{"compound": "Pb5S3Se2", "space_group": "R-3m", "method": "HSE06", "ΔE_f [eV/atom]": -0.58}
{"compound": "GST (Ge2Sb2Te5)", "space_group": "Cm", "system": "(010)-oriented surface, terminated by Ge2Sb2Te5 over Ge2Sb2Te5", "method": "r²SCAN+rVV10", "specific surface energy [J m⁻²]": 0.32}